ZrCoNiSi$_2$ (I$\bar{4}$m2) by WC (remark: other calculations of this phase find no net moment) -> total spin moment per formula unit 0.51 μB
A15 Nb$_3$Os (Pm$\bar{3}$n) by r²SCAN -> total magnetic moment 0.00 μB per formula unit
Ti2Mn2Al3Ga (I4mm) by PBEsol (remark: another spin order may be lower) -> net magnetisation 4.77 μB per formula unit
RbFeI$_4$ (P$\bar{1}$) by r²SCAN+U+rVV10 -> net magnetic moment 0.00 μB/formula unit
CeTiGe (P4/nmm) by PBEsol -> net magnetic moment 0.17 μB per formula unit
IrCo$_2$Al$_2$Ga (I4/mmm) by PBEsol+SOC -> total spin moment per formula unit 0.35 μB
La$_3$MgO$_4$N (P4/mmm) by HSE06 -> total spin moment 0.00 μB/formula unit
Rb$_2$MoWCl$_{12}$ (R$\bar{3}$m) by LDA (remark: another spin order may be lower) -> total magnetic moment 2.00 μB per formula unit
Cs$_4$CaNi$_3$F$_{12}$ (R$\bar{3}$m) by r²SCAN+U -> magnetic moment 6.0 μB per formula unit
GaHfSbO$_6$ (P2$_1$/c) by r²SCAN+rVV10 -> magnetic moment 0.00 μB per formula unit
UO$_2$(OH)$_2$·H$_2$O (Cc) by r²SCAN+rVV10 -> net magnetic moment 0.00 μB per formula unit
Ge1 Mn6 Sn5 Y1 (P-6m2, No. 187) by PBEsol (remark: other calculations of this phase find no net moment) -> magnetic moment per formula unit 12.55 μB
RbRe$_2$O$_6$ (Fd$\bar{3}$m) by LDA -> magnetic moment per formula unit 0.02 μB
Ti$_4$CoSn$_2$ (I4/mcm) by PBE -> total spin moment 0.00 μB/formula unit